crystal	theory	unit cell volume [Å³]	number of atoms in the cell
4H-ZnS	Stillinger-Weber (force field)	158.0	8